Compound, Symmetry, Functional, Result
rhombohedral PdPtH6, R-3, GGA-PBEsol, unit cell volume (hexagonal axes) 194.0 Å³; number of formula units Z 3
K2BiS2, P-1, r2SCAN+rVV10, unit cell volume 323.2 Å³; number of formula units Z 2; volume per atom 32.32 Å³
cubic Ba2ZrGeO6, Fm-3m, rigid-ion Morse (force field), unit cell volume 529.4 Å³; number of formula units Z 4
hexagonal Bi2Ta3S6, P63/mcm, r2SCAN+rVV10, conventional cell volume (22 atoms) 491.9 Å³